DFT results

Formula; Space group; Theory; Magnetic moment per formula unit [μB]
AlMgLiH₆; No. 146; r2SCAN; 0.00
K2MgGeO4; Pca21; r2SCAN; 0.00
Na3PaPu3Te8; R-3m; r2SCAN+rVV10; 0.00
BiGeS4; C2/m; r2SCAN+rVV10; 0.00
Ta₄SiS₈; No. 194; r2SCAN; 0.00
Cr₂LaSi₂C; No. 123; r2SCAN; 0.00
TaBe4C3; R-3m; r2SCAN; 0.00
Ni₄Co₄Fe; No. 164; r2SCAN; 12.89